Simulation summary

Ti<sub>3</sub>Sn in Pm-3m, cubic ([110]–[001] shear strain: +3.38%) was studied in PBEsol+DMFT, where its electronic heat capacity coefficient γ equals 19.024 mJ/(mol K²). Zr<sub>3</sub>Co<sub>2</sub>IrGa<sub>3</sub> in P-62m, hexagonal was studied in DFT-r2SCAN, where its energy above hull equals 33 meV/atom, its cohesive energy equals 5.32 eV/atom, its states at Fermi level equals 0.61 per eV per atom, its unenhanced Sommerfeld coefficient equals 13.05 mJ/(mol K²), its density equals 9.06 g/cm³ and its formation energy with spin-orbit coupling equals -0.631 eV/atom. Within DFT-r2SCAN, PbO<sub>2</sub> in C2/m, monoclinic is found to have an isochoric heat capacity (50 K) of 14.4 J/(mol K), an isochoric heat capacity (100 K) of 29.4 J/(mol K), an isochoric heat capacity (200 K) of 50.4 J/(mol K), an isochoric heat capacity (298 K) of 60.9 J/(mol K), an isochoric heat capacity (600 K) of 70.8 J/(mol K) and an isochoric heat capacity (1000 K) of 73.2 J/(mol K). Experimentally, PbO2 (β, tetragonal, P42/mnm) has a heat capacity of 64.6 J/(mol K) (298 K). Within DFT-r2SCAN, CsCuO<sub>2</sub> in Cmcm, orthorhombic is found to have a vibrational entropy (50 K) of 22.0 J/(mol K), a vibrational entropy (100 K) of 49.2 J/(mol K), a vibrational entropy (200 K) of 88.8 J/(mol K), a vibrational entropy (298 K) of 118.8 J/(mol K), a vibrational entropy (600 K) of 180.0 J/(mol K) and a vibrational entropy (1000 K) of 229.2 J/(mol K). BaCo<sub>12</sub>B<sub>6</sub> in R-3m, rhombohedral was studied in DFT-r2SCAN, where its energy above hull equals 53 meV/atom, its cohesive energy equals 5.18 eV/atom, its states at Fermi level equals 0.45 per eV per atom, its unenhanced Sommerfeld coefficient equals 20.1 mJ/(mol K²) and its density equals 7.76 g/cm³. Y<sub>2</sub>CoNi<sub>4</sub>Si<sub>3</sub> in P-4m2, tetragonal (under an applied pressure of 2 GPa) was studied in PBEsol+DMFT, where its electronic heat capacity coefficient γ equals 42.13 mJ/(mol K²). Within DFT-r2SCAN, TaFeIrZn in F-43m, cubic is found to have an energy above hull of 61 meV/atom, a cohesive energy of 5.62 eV/atom, a states at Fermi level of 0.72 per eV per atom, an unenhanced Sommerfeld coefficient of 6.80 mJ/(mol K²), a density of 14.4 g/cm³ and a formation energy with spin-orbit coupling of -0.325 eV/atom. Within DFT-r2SCAN, ScHf<sub>3</sub>Rh<sub>12</sub> in P4/mmm, tetragonal is found to have an energy above hull of 2 meV/atom, a cohesive energy of 6.27 eV/atom, a states at Fermi level of 0.86 per eV per atom, an unenhanced Sommerfeld coefficient of 32.5 mJ/(mol K²), a density of 12.59 g/cm³ and a formation energy with spin-orbit coupling of -0.742 eV/atom. Within DFT-r2SCAN, GeNb<sub>3</sub>S<sub>6</sub> in P6<sub>3</sub>/mcm, hexagonal is found to have an energy above hull of 0.0 meV/atom, a cohesive energy of 5.21 eV/atom, a states at Fermi level of 0.29 per eV per atom, an unenhanced Sommerfeld coefficient of 6.8 mJ/(mol K²) and a density of 4.56 g/cm³. Measurements on GeNb3S6 (2H-NbS2 superstructure, hexagonal) find a density of 4.64 g/cm³ (calculated from lattice parameters, X-ray). Within PBEsol+DMFT, Co2Ni3Ag in P4/mmm (-1.5% biaxial strain in the (001) plane) is found to have an electronic heat capacity coefficient γ of 147.48 mJ/(mol K²). Within PBEsol+DMFT, TiAu<sub>2</sub> in I4/mmm, tetragonal (+0.8% strain applied along the [100] axis) is found to have an electronic heat capacity coefficient γ of 7.326 mJ/(mol K²). TlAsF<sub>6</sub> in R-3, rhombohedral was studied in DFT-r2SCAN, where its vibrational entropy (50 K) equals 52.8 J/(mol K), its vibrational entropy (100 K) equals 104.0 J/(mol K), its vibrational entropy (200 K) equals 180.0 J/(mol K), its vibrational entropy (298 K) equals 238.4 J/(mol K), its vibrational entropy (600 K) equals 360.8 J/(mol K) and its vibrational entropy (1000 K) equals 458.4 J/(mol K). Within DFT-r2SCAN, TiVRu in P3m1, trigonal is found to have an energy above hull of 64 meV/atom, a cohesive energy of 5.71 eV/atom, a states at Fermi level of 0.74 per eV per atom, an unenhanced Sommerfeld coefficient of 5.25 mJ/(mol K²) and a density of 7.78 g/cm³. ordered In<sub>0.5</sub>Al<sub>0.5</sub>Bi in I-42d, tetragonal was studied in r2SCAN+rVV10, harmonic, at constant volume, where its harmonic heat capacity at 298 K by r2SCAN equals 47.6 J/(mol K). Within r2SCAN+rVV10, CsPaTe<sub>2</sub> in R-3m, rhombohedral is found to have an energy above hull of 26 meV/atom, a cohesive energy of 4.32 eV/atom, a states at Fermi level of 0.41 per eV per atom, an unenhanced Sommerfeld coefficient of 3.84 mJ/(mol K²), a density of 6.58 g/cm³ and a formation energy with spin-orbit coupling of -1.144 eV/atom. NiCuIn<sub>4</sub> in P4/mmm, tetragonal was studied in DFT-r2SCAN, where its energy above hull equals 0.0 meV/atom, its cohesive energy equals 3.16 eV/atom, its states at Fermi level equals 0.35 per eV per atom, its unenhanced Sommerfeld coefficient equals 5.04 mJ/(mol K²) and its density equals 8.01 g/cm³.